Computed values

DFT (PBEsol) predicts that Mg$_{4}$Sc in I4/m has a lowest ω$_{opt}$(Γ) (< 0 if imaginary) of 153.0 cm^-1.